Simulation summary

Crystal  Space group  System  Theory  ρλ perpendicular to the c-axis [10⁻¹⁶ Ω m²]  c-axis resistivity–mean free path product [10⁻¹⁶ Ω m²]
VMoN$_{2}$  P$\bar{6}$m2  at the lattice parameters of NbVN$_{2}$  DFT (r2SCAN)  8.395  92.30